Calculated properties

Calculations on LiFe2O3 (Pnna) with r2SCAN+U yield a total magnetic moment of 0.00 μB per formula unit.
Calculations on ScCu2O4 (I4_1/a) with v2-sregTM (remark: other calculations of this phase find no net moment) yield a total magnetic moment of 1.00 μB per formula unit.
Calculations on LaRh2In (Fm-3m) with GGA-PBE yield a total magnetic moment of 0.00 μB per formula unit.
With r²SCAN, we obtain for CsNiSn2O6 (C2/m) (remark: the magnetic order is undecided) a total magnetic moment of 1.0 μB per formula unit.
Calculations on Bi4InTe7 (P-3m1) with r2SCAN+rVV10 yield a total magnetic moment of 0.00 μB per formula unit.
With GGA-PBEsol, we obtain for NdCrO4 (I4_1/amd) (remark: 4f moments left out; the magnetic order is undecided) a total magnetic moment of 1.00 μB per formula unit.
With r²SCAN, we obtain for B3AsO6 (P2_12_12_1) a total magnetic moment of 0.00 μB per formula unit.
Calculations on LiCrP2S7 (C2) with r2SCAN+rVV10 yield a total magnetic moment of 0.00 μB per formula unit.